First-principles data

DFT-r2SCAN predicts that CoAl(BO$_3$)$_2$ in R32 has a theoretical density of 4.30 g/cm^3, an energy relative to competing phases of 29 meV/atom and an E$_{coh}$ per atom of 6.19 eV/atom.
DFT-r2SCAN gives Pt$_2$B in Pnnm a theoretical density of 16.95 g/cm^3, an energy relative to competing phases of -42 meV/atom, an E$_{coh}$ per atom of 6.14 eV/atom and a DOS at E$_F$ of 0.20 per eV per atom.
DFT-PBEsol predicts that U$_4$Sb$_4$Bi$_3$As in I-42m has a theoretical density of 11.35 g/cm^3, an avg. NN distance r$_{NN}$ of 3.056 Å, an a-axis length of 6.053 Å, a unit cell dimension c of 17.09 Å, an average distance between Bi and its 12 nearest neighbours of 3.331 Å and an average distance between As and its 12 nearest neighbours of 3.319 Å.
DFT-r2SCAN gives NaCl-type ZrS a theoretical density of 5.74 g/cm^3, an E$_{coh}$ per atom of 5.88 eV/atom and a DOS at E$_F$ of 0.658 per eV per atom.